Hf4Zr6Rh9AuPb2Bi8 in P-4, temperature: 900, bands: hse06, carriers: electrons, doping: 19 by AMSET without the carriers' screening of phonons (r2SCAN's bands fitted to HSE06's, with spin-orbit coupling) => Seebeck coefficient calculated with AMSET at 900 K and an electron concentration of 10¹⁹ cm⁻³ -561 μV K⁻¹, AMSET-calculated power factor (PF) at 900 K, maximised over electron concentration 37.8 μW/(cm K²), AMSET-calculated best-axis power factor (PF) at 900 K, maximized over electron concentration 69.0 μW/(cm K²), n-type power factor anisotropy at 900 K (AMSET, best-axis peak over worst-axis value at the same doping) 2.9, ZT at optimal n-type doping (T = 900 K, assumed κ_L) 1.76